Computed values

r2SCAN meta-GGA predicts that Fe15Pd (Pm-3m) has a nearest neighbours (Fe–Fe) of 2.45 Å and a nearest neighbours (Fe–Pd) of 2.54 Å.
r2SCAN meta-GGA gives antiperovskite Mn3AgN an absorption of a small sphere in water (400 to 700 nm) of 15 μm²/μm³ and an absorption of a small sphere in water (700 to 1350 nm) of 5.2 μm²/μm³.
PBEsol+DMFT gives CrMoN$_{2}$ (Cm, No. 8) a largest lasting moment of a d shell in the paramagnet of 2.256 μB and a largest instantaneous moment of a d shell of 2.721 μB.
r2SCAN+rVV10 predicts that Y$_{4}$Se$_{3}$ (R-3m, No. 166) has a reflectance (450 nm) of 25 %, a reflectance (550 nm) of 61 %, a reflectance (633 nm) of 66 % and a reflectance (650 nm) of 67 %.
r2SCAN meta-GGA gives LaPtGe (Imm2, No. 44) a mean Bader basin volume (La) of 20.8 Å³, a mean Bader basin volume (Pt) of 25.1 Å³ and a mean Bader basin volume (Ge) of 19.4 Å³.
r2SCAN meta-GGA gives Ba$_{2}$Pd$_{6}$CuSb (C2/m, No. 12) a mean Bader charge (Ba) of 1.33 e, a mean Bader charge (Pd) of -0.48 e, a mean Bader charge (Cu) of -0.03 e and a mean Bader charge (Sb) of 0.23 e.
r2SCAN with HSE06 band edges predicts that $\mathrm{S_{O}}$ in lithia (Fm-3m, No. 225) has a zero phonon line (electron capture at charge +1) of 5.53 eV, a relaxation energy (electron capture at charge +1) of 0.86 eV, a mean phonon energy (electron capture at charge +1) of 80 meV, a lower bound on the Huang Rhys factor (electron capture at charge +1) of 10.7, a classical barrier to nonradiative capture (electron capture at charge +1) of 6.38 eV and an emission peak if radiative (electron capture at charge +1) of 4.68 eV.
r2SCAN meta-GGA predicts that CaLu$_{2}$O$_{4}$ (Cmcm, No. 63) has a strongest Raman line above 50 cm⁻¹ of 377 cm⁻¹, a scattering efficiency of the strongest Raman line above 50 cm⁻¹ of 35.1 10⁻⁹ per cm and steradian, a scattering efficiency of all the Raman lines above 50 cm⁻¹, longitudinal ones aside of 110.6 10⁻⁹ per cm and steradian, a share of the strongest Raman line in the spectrum's area of 32 % and a highest vibration at Γ, without the longitudinal shift of 625 cm⁻¹.
HSE06 hybrid DFT predicts that the (130) surface of Sr3P4 (Fdd2) (ending in P over 3 P, from the bulk band edges) has a surface electron affinity of 2.6 eV.
r2SCAN meta-GGA gives Sr$_{2}$Ni$_{7}$P$_{4}$ (Pmn2$_{1}$, No. 31) a formation energy of -0.7 eV/atom.
r2SCAN+U predicts that Ba$_{4}$CaCu$_{2}$Cr$_{4}$F$_{28}$ (C2, No. 5) has a shear modulus of 20 GPa and a Young's modulus of 53 GPa.
r2SCAN meta-GGA predicts that CaLaIn (P63/mmc) has an electrons per atom (filled shells, La 5d) of 2.4, a band centre from the Fermi level (filled shells, La 5d) of -1.39 eV, an electrons per atom (filled shells, La 4f) of 0.1, a band centre from the Fermi level (filled shells, La 4f) of -0.81 eV, an electrons per atom (filled shells, In 5s) of 1.3 and a band centre from the Fermi level (filled shells, In 5s) of -5.18 eV.
r2SCAN meta-GGA gives Na5AmNbP4 (Cc) a magnetic moment of 0.6 μB/atom.
r2SCAN meta-GGA gives SrMgCuGa$_{2}$ (Imm2, No. 44) a resistivity times mean free path along worst axis of 14.7 ×10⁻¹⁶ Ω m².
DD-RSH-CAM gives In on Zn's site in spinel ZnIn2O4 (Fd-3m) a transition level above valence band (+1/0) of 4.15 eV and a transition level below conduction band (+1/0) of 0.03 eV.
vdW-DF-cx gives NbZrSe$_{2}$Te$_{2}$ (Cm, No. 8) a density of states within about 0.2 eV of the Fermi level of 0.561 states/eV per atom.
r2SCAN+U predicts that KGaV$_{2}$O$_{7}$ (P2$_{1}$, No. 4) has a shear modulus of 13 GPa and a Young's modulus of 32 GPa.
N12 gives lead zirconium oxide (R-3c, No. 167) a calculated band gap of 2.9 eV.
r2SCANh gives Ca$_{3}$Co$_{2}$O$_{7}$ (Cmc2$_{1}$, No. 36) a largest atomic moment of 0.93 μB, a magnetisation of 0.00 T and a lead of parallel spins over the best other order of -8 meV per magnetic atom.
HSE06 hybrid DFT gives ZnNiScO$_{4}$ (C2/c, No. 15) a sizes of the largest moments within atomic spheres (Ni) of 0.93 μB and a sizes of the largest moments within atomic spheres (O) of 0.10 μB.
DFT-LDA gives a nanosheet of InSbTe$_{3}$ (P2/m, No. 10) (1L nanosheet) (remark: doubtful) a work function of 5.4 eV.
r2SCAN meta-GGA gives MgMoN$_{2}$ (P6$_{3}$/mmc, No. 194) a mean Bader basin volume (Mg) of 4.4 Å³, a mean Bader basin volume (Mo) of 10.6 Å³ and a mean Bader basin volume (N) of 11.8 Å³.
r2SCAN+rVV10 predicts that amorphous Si76Zr15Al9 oxide (remark: a learned potential made the glass; the cells have voids; this method failed its lab check; its conductivities tend to be low) has a Allen-Feldman thermal conductivity at 300 K of 0.784 W/(m K) and a thermal diffusivity at 300 K of 0.445 mm²/s.
r2SCAN+U predicts that Rb$_{2}$NaMoF$_{6}$ (Fm-3m, No. 225) has a shear modulus of 25.5 GPa, a Young's modulus of 64.6 GPa, a Poisson ratio of 0.27, a density of 4.19 g/cm³, a hydrostatic bulk modulus of 46.0 GPa and a universal anisotropy index of 0.32. In experiments on it, the density is 4.13 g/cm³ (elpasolite, powder).
r2SCAN+SOC gives Al$_{2}$In$_{2}$PAsSb$_{2}$ (Cm, No. 8) a volume of 28 Å³/atom.
r2SCAN meta-GGA gives Nb6RhPd (I4/mmm) a volume of 17 Å³/atom.
r2SCAN meta-GGA predicts that ZrCuAl$_{2}$ (R-3m, No. 166) has a nearest neighbours (Cu–Al) of 2.50 Å, a nearest neighbours (Zr–Al) of 2.98 Å and a nearest neighbours (Zr–Cu) of 3.05 Å.
r2SCAN meta-GGA predicts that V$_{4}$W (R-3m, No. 166) (under an applied pressure of 3 GPa) has a calculated band gap of 0.0 eV.
r2SCAN+rVV10 gives C$_{9}$H$_{21}$ClF$_{3}$N$_{3}$Si (R3c, No. 161) a calculated least direct gap of 5.73 eV.
r2SCAN meta-GGA gives a (10-10)-oriented YPt$_{2}$B surface (P6$_{2}$22, No. 180) (top layer 2 Pt, then YB) a work function of 4.4 eV.
r2SCAN+U predicts that trinickel tellurate (R3, No. 146) (at a temperature of 300 K) has a lattice thermal conductivity of 13 W/(m K), an isotopically pure lattice thermal conductivity of 13 W/(m K), a lattice thermal conductivity in 100 nm grains of 7.2 W/(m K), a lattice thermal diffusivity of 4.3 mm²/s, an isochoric heat capacity of 2.99 MJ/(m³ K) and a heat capacity weighted anharmonic linewidth percent of frequency of 1.2.
HSE06 hybrid DFT predicts that a (001)-oriented orthorhombic cesium lead tribromide surface (top layer 2 Br, then Br, from the bulk band edges) has a surface ionization energy of 5.8 eV. Measurements on CsPbBr3 (orthorhombic perovskite, Pnma) find a surface ionisation energy of 5.3 eV (polycrystalline film, measured in air, photoelectron spectroscopy in air).